DFT results

crystal; symmetry; functional; result
In2Ga3As4Sb; R3m, #160; PBEsol; "unit cell volume (hexagonal axes, 30 atoms) 783.6 Å³; volume per atom 26.12 Å³"
Ti4C3As; C2/m, #12; PBEsol; unit cell volume (Z = 2) 183.9 Å³
potassium palladium selenide (KPd6Se2); P4/mmm, #123; r2SCAN; "unit cell volume (9 atoms) 171.3 Å³; volume per atom 19.03 Å³"
body-centered tetragonal zinc oxide; -; WC; unit cell volume (8 atoms) 99.62 Å³